Simulation summary

Crystal & Space group & Method & Result \\
\hline
tetragonal Al2Np2O5 & No. 123 & r2SCAN & cell volume V (9 atoms) 103.2 Å³ \\
KLaTi2O6 & Amm2 & PET-OMAD-S+D3(BJ) (machine-learned potential) & volume of the conventional unit cell (20 atoms) 233.3 Å³; volume per atom 11.67 Å³ \\
Al2O3 & R3m & SCAN+rVV10 & volume of the unit cell (hexagonal axes, 15 atoms) 134.2 Å³ \\
monoclinic As5SY6 & No. 12 & r2SCAN & unit-cell volume 578.9 Å³; number of formula units Z 2; volume per atom 24.12 Å³ \\
monoclinic NiP6Rh & No. 12 & r2SCAN & unit cell volume 497.6 Å³; number of atoms in the cell 32 \\
hexagonal AlHfNi & No. 190 & r2SCAN & cell volume 277.7 Å³; number of formula units Z 6; volume per atom 15.43 Å³ \\
Rb2YbCuCl6 & Fm-3m & r2SCAN+rVV10 & volume of the conventional unit cell 1045 Å³; number of atoms in the cell 40 \\
monoclinic AsBaO8PZr & No. 8 & PBEsol & unit cell volume (Z = 2) 369.4 Å³; volume per atom 15.39 Å³ \\